| Compound | Symmetry | Method | Result |
|---|---|---|---|
| La3Ga | P21/m | r2SCAN | interband ε2 at 3 eV 11; interband ε2 at 5 eV 5.2 |
| tetragonal Cu1 Nb5 Pt4 | P4/mmm, tetragonal | r2SCAN | interband ε2 at 3 eV 17; interband ε2 at 5 eV 12 |
| La5YSe6 | C2/m | r²SCAN+rVV10 | interband ε2 at 3 eV 1.5; interband ε2 at 5 eV 7.4 |
| orthorhombic Mg3 Pd1 Pt2 | Cmmm, orthorhombic | r2SCAN | interband ε2 at 0.5 eV 50; interband ε2 at 0.75 eV 33; interband ε2 at 1 eV 28; interband ε2 at 1.25 eV 24; interband ε2 at 1.5 eV 20; interband ε2 at 2 eV 13 |